First-principles data

Compound & Symmetry & System & Functional & Remark & Result \\
\hline
Sn2CaSrP2 & P4mm & - & r²SCAN+rVV10 & - & interband contribution to ε_2 at 0.5 eV 2.3; interband contribution to ε_2 at 0.75 eV 2.2; interband contribution to ε_2 at 1 eV 3.7; interband contribution to ε_2 at 1.25 eV 10; interband contribution to ε_2 at 1.5 eV 6.9; interband contribution to ε_2 at 2 eV 8.9 \\
AlCo2Si2 & P-3m1 & Co 2p3/2 core level & DFT-HSE06 & - & core-electron binding energy (CEBE) measured from the Fermi level 776.14 eV \\
Ag2CdSnS4 & I-42m & - & DFT-PBEsol & doubtful: the gap is so narrow that the bands may be crossed or inverted & theoretical bandgap 0.1 eV \\
La3MgO & Pmmm & - & r²SCAN+rVV10 & - & elastic modulus c44 26.7 GPa; elastic modulus c55 16.5 GPa; elastic modulus c66 35.7 GPa \\
Bi2Sb6Te9 & R-3m & random alloy & r²SCAN+rVV10 & - & mixing enthalpy 1.0 meV per atom; Ω (regular solution model) 0.011 eV per shared site; ρ_calc 6.76 g/cm^3; relative volume of mixing ΔV_mix/V_Vegard 0.2 % \\
Au2MgBaAs2 & P-3m1 & - & HSE12s & - & theoretical bandgap 0.0 eV \\
Ni2CuZn8 & C2/m & - & DFT-r2SCAN & - & shortest Ni–Zn distance 2.48 Å; shortest Cu–Zn distance 2.59 Å \\
ZnSnTe2 & P3m1 & - & r²SCAN+rVV10 & - & harmonic mean of the directional hole effective masses 0.224 mₑ \\
ZnRhNiHf & F-43m & - & DFT-r2SCAN & - & volume-specific absorption cross-section σ_abs/V of a small sphere in H₂O (400–700 nm) 15 μm²/μm³; volume-specific absorption cross-section σ_abs/V of a small sphere in H₂O (700–1350 nm) 7.6 μm²/μm³ \\
triclinic CaGe2O5 & - & Ca self-interstitial, in the growth that favours it most & r²SCAN with HSE06 band edges & - & formation energy in the 0 charge state with the Fermi level at the valence band maximum 7.08 eV \\
CsCl-type CdAu & - & - & DFT-r2SCAN & - & volume-specific absorption cross-section σ_abs/V of a small sphere in H₂O (400–700 nm) 9.7 μm²/μm³; volume-specific absorption cross-section σ_abs/V of a small sphere in H₂O (700–1350 nm) 2.5 μm²/μm³ \\
RbH4Cl & Pmmn & - & DFT-r2SCAN & - & Rb 4p orbital occupancy per atom 6.0; DOS-weighted average of E − E_VBM over occupied Rb 4p states -8.75 eV; H 1s orbital occupancy per atom 1.0; DOS-weighted average of E − E_VBM over occupied H 1s states -4.70 eV; Cl 3p orbital occupancy per atom 5.8; DOS-weighted average of E − E_VBM over occupied Cl 3p states -0.29 eV \\
GaSrAs & Pnma & - & r²SCAN+rVV10 & - & interband contribution to ε_2 at 0.5 eV 19; interband contribution to ε_2 at 0.75 eV 12; interband contribution to ε_2 at 1 eV 6.0; interband contribution to ε_2 at 1.25 eV 4.3; interband contribution to ε_2 at 1.5 eV 5.0; interband contribution to ε_2 at 2 eV 14 \\
C6O3N6 & P21 & - & r²SCAN+rVV10 & - & ΔE_hull 736 meV per atom; atomization energy per atom 5.27 eV/atom; ρ_calc 1.81 g/cm^3 \\
rutile SnO2 & P42/mnm & N-for-O substitution complexed with a Sb-for-Sn substitution & DFT-r2SCAN & - & E_b for (N_O–Sb_Sn)⁺¹ from N_O⁰ + Sb_Sn⁺¹ (energy cost of separating the pair) 0.11 eV; E_b for (N_O–Sb_Sn)⁰ from N_O⁻¹ + Sb_Sn⁺¹ (energy cost of separating the pair) 0.82 eV \\
In2Al2N3P & Cm & +1.5% uniaxial strain along [001] & DFT-r2SCAN & - & distance from P to its farthest first-shell neighbor 2.415 Å; strain averaged over the two transverse directions -0.415 % \\
Al2GaN3 & Cc & N monovacancy, site 4a at 0.37 0.41 0.12 & DD-RSH-CAM & - & (0/-1) acceptor level above the valence band 4.64 eV; (0/-1) acceptor level below the conduction band 0.70 eV \\
Ni7Hf3 & P-1 & - & DFT-r2SCAN & - & elastic modulus c45 -1.5 GPa; elastic modulus c46 11.8 GPa; elastic modulus c56 -21.8 GPa \\
Pb3HgTe4 & P4/mmm & - & mBEEF & - & V/N 33 A^3/atom \\
ZnMgSrGe2 & I-4m2 & - & DFT-r2SCAN & - & elastic modulus c11 114 GPa; elastic modulus c12 23.0 GPa; elastic modulus c13 33.3 GPa; elastic modulus c33 101 GPa; elastic modulus c44 39.0 GPa; elastic modulus c66 28.8 GPa \\
HfCuNaSeS2 & Cmcm & - & DFT-r2SCAN & - & ΔE_hull 16 meV per atom; atomization energy per atom 4.63 eV/atom; ρ_calc 5.54 g/cm^3; E_form (SOC) -1.329 eV/atom \\
4H-ZnS & P63mc & Zn monovacancy, site 2b at 1/3 2/3 0.25, in the growth that favours it most & r²SCAN with HSE06 band edges & further charges may be stable & formation energy in the -2 charge state with the Fermi level at the valence band maximum 4.50 eV \\
BF2 & P21/c & at 1 GPa & r²SCAN+D3(BJ) & - & theoretical bandgap 5.6 eV \\
LiInI4O12 & P-1 & sheet, 2 layers & PET-MAD-S 1.6+D3(BJ) (machine-learned potential) & - & cleavage energy 0.6 J/m2 \\